Calculated properties

Gd2Zn2O5 (C222_1); DFT (r2SCAN); net spin moment 0.00 μB/atom
largely disordered Zr3Ni on amorphous ZrO2 with 4.5 O/nm² between them; r2SCAN with HSE06 band edges (remark: a learned potential made the glass; doubtful); Schottky barrier to the valence band 4.362 eV
TiAl (titanium aluminide) (Cmcm); DFT (r2SCAN) (remark: metallic, and in good metals electrons carry most of the heat); bulk-to-shear modulus ratio 1.86; longitudinal wave velocity 7.41 km s⁻¹; transverse speed of sound 4.14 km s⁻¹; average acoustic velocity 4.61 km s⁻¹; ΘD 541 K; minimal lattice thermal conductivity (k_min) 1.4 W m⁻¹ K⁻¹
ordered Sb2Se1.5S1.5 (Pmc2_1); r2SCAN+rVV10 shifted to the HSE06 gap; index of refraction for a-polarized light (589 nm) 5.56; refractive index along the b axis at 589 nm 4.79; refractive index along the c axis at 589 nm 4.02